DFT results

Q: What does r2SCAN+rVV10 give for Li2Sn(BO3)2 (space group P-3)?
A: The exfoliation energy is 16.2 meV/Å^2, the E_exfoliation is 30 meV/atom and the exfoliation energy from a more stable stacking is 39.5 meV/Å^2.

Q: What does r2SCAN+rVV10 give for SnTeSe₄ (space group P2/m)?
A: The exfoliation energy is 17.5 meV/Å^2, the E_exfoliation is 76 meV/atom and the exfoliation energy from a more stable stacking is 18.3 meV/Å^2.

Q: What does r2SCAN+D4 give for SbTe₅ (space group P2/m)?
A: The exfoliation energy is 17.3 meV/Å^2 and the exfoliation energy per unit area without the van der Waals term is 5.59 meV/Å^2.

Task: estimate the r2SCAN+rVV10 result for C₄H₁₃N₃NiO₆V₂ (space group P-1).
Answer: exfoliation energy 14.2 meV/Å^2, E_exfoliation 14 meV/atom, monolayer ionization potential 4.60 eV and χ (monolayer) 2.85 eV

Q: What does r2SCAN+rVV10 give for CoNiTe₄ (space group C2/m)?
A: The exfoliation energy is 35.1 meV/Å^2, the E_exfoliation is 148 meV/atom, the exfoliation energy from a more stable stacking is 35.6 meV/Å^2, the single-layer electronic density of states at the Fermi energy is 0.29 per eV per atom and the Φ_monolayer is 5.03 eV.

Q: What does optB86b-vdW give for Nb₂AlLiSe₄Cl₃ (space group R3)?
A: The exfoliation energy is 12.2 meV/Å^2.

Q: What does r2SCAN+rVV10 give for MnGeI₄ (space group C2/m)?
A: The exfoliation energy is 13.3 meV/Å^2.

Q: What does r2SCAN+rVV10 give for Ge₃SbTe₆ (space group P2₁/m)?
A: The exfoliation energy is 30.7 meV/Å^2 and the exfoliation energy per unit area without the van der Waals term is 10.64 meV/Å^2.

Task: estimate the r2SCAN+rVV10 result for copper antimony diselenide (space group R3m).
Answer: exfoliation energy 22.3 meV/Å^2, E_exfoliation 75 meV/atom, single-layer electronic density of states at the Fermi energy 0.20 per eV per atom, single-layer band overlap 0.40 eV and vacuum potential jump across the isolated layer 0.25 eV

Task: estimate the r2SCAN+rVV10 result for Ta₂CrS₆ (space group C2/m).
Answer: exfoliation energy 20.1 meV/Å^2, E_exfoliation 67 meV/atom, exfoliation energy from a more stable stacking 21.5 meV/Å^2, single-layer electronic density of states at the Fermi energy 0.27 per eV per atom and Φ_monolayer 5.35 eV

Q: What does r2SCAN+rVV10 give for BiGdO₂Br₂ (space group P4mm)?
A: The exfoliation energy is 21.3 meV/Å^2, the E_exfoliation is 54 meV/atom, the vacuum potential jump across the isolated layer is 0.83 eV and the monolayer thickness between outermost atomic centers is 5.65 Å.

Task: estimate the r2SCAN+rVV10 result for NbSe₂S (space group P2₁/m).
Answer: exfoliation energy 25.5 meV/Å^2, E_exfoliation 57 meV/atom, single-layer electronic density of states at the Fermi energy 0.27 per eV per atom, Φ_monolayer 4.77 eV and monolayer thickness between outermost atomic centers 6.02 Å